Formula & Space group & Theory & Remark & Result \\
\hline
LaInO3 & P3m1 & SevenNet-l3i5 (machine-learned potential) & - & cell volume (5 atoms) 76.48 Å³; volume per atom 15.30 Å³ \\
monoclinic Ni5Pd3 & Pm & MEAM (force field) & - & cell volume (8 atoms) 101.2 Å³; volume per atom 12.65 Å³ \\
hexagonal ScYH6O6 & P-6 & LAK & - & cell volume (14 atoms) 115.2 Å³; volume per atom 8.229 Å³ \\
cubic CoLiSi2 & Fm-3m & r²SCAN & - & cell volume 173.3 Å³; number of formula units Z 4 \\
orthorhombic ordered CsRu2As0.5P1.5 & Amm2 & PBEsol & - & cell volume (20 atoms) 449.9 Å³ \\
KInGe4Se6S4 & C2221 & r2SCAN+rVV10 & - & cell volume (Z = 4) 1868 Å³ \\
cubic NbHfF6 & Fm-3m & MACE-MPA-0 (machine-learned potential) & - & cell volume 615.8 Å³; number of atoms in the cell 32 \\
alpha-MoB2 & P6/mmm & r2SCAN+SOC & - & cell volume (3 atoms) 26.19 Å³ \\
hexagonal AuZr6P2 & P-62m & PET-OMat-S (machine-learned potential) & - & cell volume 177.7 Å³; number of atoms in the cell 9 \\
HfSnO4 & P21/c & PBEsol & - & cell volume (12 atoms) 147.7 Å³ \\
orthorhombic ZnGeN2 & Pna21 & MACE-MPA-0 (machine-learned potential) & - & cell volume 189.5 Å³; number of formula units Z 4 \\
orthorhombic Ni2FeMn & Pmmm & MACE-MPA-0 (machine-learned potential) & - & cell volume (4 atoms) 46.28 Å³ \\
monoclinic In4ScYN6 & Cm & PET-OMAD-S (machine-learned potential) & - & cell volume (24 atoms) 375.2 Å³; volume per atom 15.63 Å³ \\
tetragonal ordered Sr0.5Ca0.5HfO3 & P4/mmm & r²SCAN & - & cell volume (10 atoms) 137.8 Å³; volume per atom 13.78 Å³ \\
orthorhombic IrSbS & Pca21 & PBEsol & - & cell volume 219.0 Å³; number of formula units Z 4 \\
tetragonal Ga2ZnCuCa & I-4m2 & r²SCAN & - & cell volume (10 atoms) 181.7 Å³ \\
rhombohedral In2C3N6 & R-3c & PBEsol & - & cell volume (hexagonal axes, Z = 6) 932.2 Å³ \\
CuAuAgSn2 & P3m1 & HISS & - & cell volume (Z = 1) 102.1 Å³ \\
monoclinic VTa3O10 & Pm & PBE & - & cell volume (Z = 1) 192.3 Å³ \\
rhombohedral La2Sr2As3 & R-3m & r2SCAN+rVV10 & - & cell volume (hexagonal axes) 741.9 Å³; number of formula units Z 3; volume per atom 35.33 Å³ \\
tetragonal AlGaIn2Ca & I-4m2 & r2SCAN+SOC & - & cell volume (Z = 2) 243.4 Å³ \\
tetragonal NbYO4 & I41/a & WC & - & cell volume (Z = 4) 291.7 Å³ \\
cubic perovskite SnPbO3 & - & MACE-MPA-0 (machine-learned potential) & - & cell volume 69.93 Å³; number of formula units Z 1 \\
Mg2Pt3CuBi3 & P3m1 & r2SCAN+rVV10 & - & cell volume 194.3 Å³; number of formula units Z 1; volume per atom 21.59 Å³ \\
monoclinic In2BaGeTe6 & C2/m & r2SCAN+rVV10 & - & cell volume (Z = 4) 1505 Å³ \\
cubic SnNiAg2 & F-43m & PBEsol & - & cell volume (16 atoms) 258.1 Å³; volume per atom 16.13 Å³ \\
monoclinic ScSr2SbO6 & C2/m & optB88-vdW & - & cell volume (20 atoms) 268.7 Å³; volume per atom 13.44 Å³ \\
trigonal AlSiCN & P3m1 & r2SCAN+rVV10 & - & cell volume 82.88 Å³; number of atoms in the cell 8; volume per atom 10.36 Å³ \\
half-Heusler CuMnSb & - & optB86b-vdW & not the ground state & cell volume 219.5 Å³; number of atoms in the cell 12 \\
rock-salt TlCl & - & PBEsol & - & cell volume 252.6 Å³; number of formula units Z 4; volume per atom 31.57 Å³ \\
cubic K2CsSb & Fm-3m & AM05 & - & cell volume (16 atoms) 644.0 Å³ \\
tetragonal GaAgCl4 & I-4 & MACE-MPA-0 (machine-learned potential) & - & cell volume 397.7 Å³; number of formula units Z 2 \\